First-principles data

We ran r²SCAN+U on NiRhCm<sub>2</sub>O<sub>6</sub> (P2<sub>1</sub>/c) and found that its g(E<sub>F</sub>) is 0.46 per eV per atom.

When Y2InSi (P21/m) is calculated with r²SCAN, the g(E<sub>F</sub>) is 0.64 per eV per atom.

When InMg<sub>2</sub>Sb<sub>2</sub> (P-3m1) is calculated with r²SCAN+rVV10, the g(E<sub>F</sub>) is 0.32 per eV per atom.

When Ir<sub>4</sub>MgY<sub>2</sub>Si<sub>3</sub> (P-4m2) is calculated with r²SCAN, the g(E<sub>F</sub>) is 0.59 per eV per atom.

When Zr12Co6In (Im-3) is calculated with r²SCAN, the g(E<sub>F</sub>) is 1.09 per eV per atom.

We ran r²SCAN on Ni<sub>2</sub>Hf<sub>4</sub>S (C2/m) and found that its g(E<sub>F</sub>) is 0.57 per eV per atom.

When SrRh2Zn5 (Immm) is calculated with r²SCAN, the g(E<sub>F</sub>) is 0.36 per eV per atom.

We ran r²SCAN on Co<sub>6</sub>Hf<sub>5</sub>Mg (Immm) and found that its g(E<sub>F</sub>) is 0.32 per eV per atom.

We ran r²SCAN on Zn<sub>11</sub>Y<sub>3</sub> (Immm) and found that its g(E<sub>F</sub>) is 0.41 per eV per atom.

When CaCo2CP (Cmcm) is calculated with r²SCAN, the g(E<sub>F</sub>) is 0.32 per eV per atom.

When SnIr<sub>2</sub>Y<sub>2</sub> (Immm) is calculated with r²SCAN, the g(E<sub>F</sub>) is 0.58 per eV per atom.

When Ta2Mo (I4/mmm) is calculated with r²SCAN, the g(E<sub>F</sub>) is 0.92 per eV per atom.

We ran r²SCAN on MgPdCuAg (F-43m) and found that its g(E<sub>F</sub>) is 0.32 per eV per atom.

When Cu<sub>2</sub>Rh<sub>5</sub>Fe (I4/mmm) is calculated with r²SCAN, the g(E<sub>F</sub>) is 0.93 per eV per atom.

We ran r²SCAN on Al<sub>2</sub>Mg<sub>3</sub>Ba (C2/m) and found that its g(E<sub>F</sub>) is 0.47 per eV per atom.

We ran r²SCAN on Pt<sub>8</sub>NbTa<sub>2</sub> (C2/m) and found that its g(E<sub>F</sub>) is 0.41 per eV per atom.